GeSe/In2Se3-tet vdW heterojunction; r2SCAN+rVV10 with HSE06 band edges; electron barrier from the lower sheet into the upper: 0.825 eV